DFT results

tetragonal Zr4CN3 in #123, (110) surface, thickness t = 4.6 Å by PBEsol → work function φ 2.5 eV